Within r2SCAN+U+rVV10, InCrSn2Cl8 (P-1) is found to have a valence band effective density of states N$_v$ at 300 K of 3.9e+20 cm^-3, a spacing between the uppermost valence band and the next one of like spin of 0.22 eV and an absolute energy difference between the majority- and minority-spin VBMs of 0.01 eV.
Cr$_2$Na$_3$Se$_6$Ti (#12) was studied in r2SCAN meta-GGA, where its valence band effective density of states N$_v$ at 300 K equals 3e+19 cm^-3, its spacing between the uppermost valence band and the next one of like spin equals 1.06 eV and its absolute energy difference between the majority- and minority-spin VBMs equals 0.95 eV.
Within r2SCAN+U, Ba$_4$Fe$_3$MoO$_{12}$ (#123) is found to have a valence band effective density of states N$_v$ at 300 K of 4.6e+19 cm^-3, a spacing between the uppermost valence band and the next one of like spin of 0.17 eV and an absolute energy difference between the majority- and minority-spin VBMs of 0.06 eV.
CN$_2$O$_2$Yb$_2$ (#164) was studied in r2SCAN meta-GGA, where its valence band effective density of states N$_v$ at 300 K equals 1.9e+20 cm^-3, its spacing between the uppermost valence band and the next one of like spin equals 0.00 eV and its absolute energy difference between the majority- and minority-spin VBMs equals 0.25 eV.